* Ni5Pt2 in C2/m: DFT (r2SCAN) shear modulus μ 91 GPa, modulus of elasticity in tension 240 GPa